When trigonal CsGaPH [#156] is calculated with r2SCAN with the gap of HSE06, with independent particles, the largest principal refractive index at 1550 nm is 2.58.